hexagonal La2O3 (P-3m1), Al on La's site next to Hf on La's site by PBE0 → binding energy of the complex (isolated defects minus complex) for (Al_La-Hf_La)⁺ from Al_La⁰ + Hf_La⁺ 0.35 eV
β-silicon carbide, C_Si-Hᵢ pair by HSE06 → binding energy of the complex (isolated defects minus complex) for (C_Si-Hᵢ)⁺ from C_Si⁰ + Hᵢ⁺ 1.48 eV, binding energy of the complex (isolated defects minus complex) for (C_Si-Hᵢ)⁰ from C_Si⁰ + Hᵢ⁺ + e⁻ 2.23 eV
alpha-alumina, Ca_Al-Cl_O pair by HSE06 (remark: the host may rearrange around Cl_O(-1)) → binding energy of the complex (isolated defects minus complex) for EF at the CBM 0.38 eV
diamond cubic Si (Fd-3m), N on Si's site next to interstitial H by HSE06 → binding energy of the complex (isolated defects minus complex) for EF at the VBM 1.03 eV, binding energy of the complex (isolated defects minus complex) for EF at midgap 2.07 eV, binding energy of the complex (isolated defects minus complex) for EF at the CBM 1.73 eV, binding energy of the complex (isolated defects minus complex) for neutral pair from neutral constituents 2.45 eV
bixbyite indium oxide, Mo_In-Zn_In pair by HSE06 (remark: the host may rearrange around Zn_In(+1)) → binding energy of the complex (isolated defects minus complex) for Fermi level at the host's own trapped hole's level 0.20 eV
monoclinic hafnium oxide (P2₁/c, No. 14), Ba_Hf-Ca_Hf pair by r2SCAN (remark: the host may rearrange around Ba_Hf–Ca_Hf(-2); the host may rearrange around Ba_Hf(0)) → binding energy of the complex (isolated defects minus complex) for (Ba_Hf-Ca_Hf)²⁻ from Ba_Hf⁰ + Ca_Hf²⁻ 1.01 eV
zinc-blende GaP (F-43m), Cd on Ga's site next to interstitial H by HSE06 → binding energy of the complex (isolated defects minus complex) for (Cd_Ga-Hᵢ)⁰ from Cd_Ga⁻ + Hᵢ⁺ 0.88 eV, binding energy of the complex (isolated defects minus complex) for (Cd_Ga-Hᵢ)²⁻ from Cd_Ga⁻ + Hᵢ⁻ -0.43 eV
zircon-type hafnium silicate, Al_Si-Ti_Hf pair by HSE06 → binding energy of the complex (isolated defects minus complex) for EF at the VBM 0.35 eV, binding energy of the complex (isolated defects minus complex) for EF at midgap 0.19 eV, binding energy of the complex (isolated defects minus complex) for EF at the CBM -0.75 eV, binding energy of the complex (isolated defects minus complex) for neutral pair from neutral constituents 0.24 eV